| formula | space group | theory | remark | result |
|---|---|---|---|---|
| triclinic ordered Al0.75In0.25P0.5As0.25Sb0.25 | P1 | PET-OMat-S (machine-learned potential) | - | unit cell volume (8 atoms) 198.7 Å³ |
| rhombohedral Mn2FeCo | R3m | r2SCAN | doubtful | unit cell volume (hexagonal axes) 159.4 Å³; number of formula units Z 3 |